First-principles data

When AuReO$_{4}$ in Cmcm is calculated with r2SCAN meta-GGA, the unit cell volume is 404.6 Å³ and the number of formula units Z is 4.
When Nb$_{4}$MoSe$_{10}$ in R3m is calculated with r²SCAN+rVV10, the unit cell volume (hexagonal axes, Z = 3) is 992.7 Å³.
When B20 cobalt monogermanide in P2$_{1}$3 is calculated with DFT (PBEsol), the unit cell volume (8 atoms) is 95.79 Å³.
When W$_{31}$Sn in Fm$\bar{3}$m is calculated with r2SCAN meta-GGA, the unit cell volume is 2049 Å³ and the number of atoms in the cell is 128.
We ran PET-MAD-S 1.6 (machine-learned potential) on LiCuAlGaSe4 in I-4 and found that its unit cell volume (16 atoms) is 356.6 Å³.
We ran r2SCAN meta-GGA on CaSbO$_{3}$ in R$\bar{3}$ and found that its unit cell volume (hexagonal axes, Z = 6) is 409.4 Å³.
When Ga$_{4}$AlBN$_{4}$Sb$_{2}$ in Cm is calculated with optB88-vdW, the unit cell volume (Z = 2) is 374.9 Å³ and the volume per atom is 15.62 Å³.
When GaRh$_{3}$ in I4/mmm is calculated with optB88-vdW, the unit cell volume (Z = 2) is 112.7 Å³ and the volume per atom is 14.09 Å³.
When MgAgGaSe$_{2}$S in P1 is calculated with DFT (PBEsol), the unit cell volume (12 atoms) is 285.4 Å³.
When ordered Cd$_{0.5}$Hg$_{0.5}$P$_{2}$ in F222 is calculated with PET-OMAD-S (machine-learned potential), the unit cell volume is 524.1 Å³ and the number of atoms in the cell is 24.
We ran vdW-DF3-opt1 on Ba$_{2}$ScAgO$_{4}$ in P4/mmm and found that its unit cell volume (Z = 1) is 141.0 Å³.
When Ni$_{6}$AlSb in Pmm2 is calculated with DFT (PBEsol), the unit cell volume is 93.41 Å³ and the number of formula units Z is 1.